{"compound": "C14H12CuN8S2", "space_group": "C2/c", "method": "r2SCAN+rVV10", "bulk modulus [GPa]": 17}
{"compound": "F6 Pd1 Tl2", "space_group": "P-3m1", "method": "r2SCAN meta-GGA", "bulk modulus [GPa]": 33}
{"compound": "C10 Mn11 V14", "space_group": "I4/m", "method": "r2SCAN meta-GGA", "bulk modulus [GPa]": 160}
{"compound": "Al10 Ge2 O19", "space_group": "Cmc21", "method": "r2SCAN meta-GGA", "bulk modulus [GPa]": 157}
{"compound": "CaMg2Pd3", "space_group": "P4/mmm", "method": "r2SCAN meta-GGA", "bulk modulus [GPa]": 84}
{"compound": "S2 Sc2 Te1", "space_group": "Fddd", "method": "r2SCAN meta-GGA", "bulk modulus [GPa]": 57}
{"compound": "B2 Ni1 O4", "space_group": "C2/c", "method": "r2SCAN+U", "bulk modulus [GPa]": 211}
{"compound": "Ga1 In2 Ir2 Ni1 Ti3", "space_group": "Amm2", "method": "r2SCAN meta-GGA", "bulk modulus [GPa]": 168}
{"compound": "NaHf2VF11", "space_group": "C2/m", "method": "r2SCAN+U", "bulk modulus [GPa]": 72}
{"compound": "Ti6NiAl2", "space_group": "P-62m", "method": "r2SCAN meta-GGA", "bulk modulus [GPa]": 130}
{"compound": "Al3 Ga1 Y2 Zn4", "space_group": "P-4m2", "method": "r2SCAN meta-GGA", "bulk modulus [GPa]": 85}
{"compound": "B2 Fe5", "space_group": "Cmmm", "method": "r2SCAN meta-GGA", "bulk modulus [GPa]": 208}
{"compound": "cubic ZrP2O7", "space_group": "Pa-3", "method": "r2SCAN meta-GGA", "bulk modulus [GPa]": 137, "measured": "bulk modulus 39 GPa"}
{"compound": "Ba1 O3 Ta1", "space_group": "Pm-3m", "method": "r2SCAN meta-GGA", "bulk modulus [GPa]": 196}
{"compound": "Cd1 Mg2 O4 Zn1", "space_group": "R3m", "method": "DFT (PBEsol)", "bulk modulus [GPa]": 159}
{"compound": "AgCu2TeSe", "space_group": "P21/m", "method": "r2SCAN meta-GGA", "bulk modulus [GPa]": 41}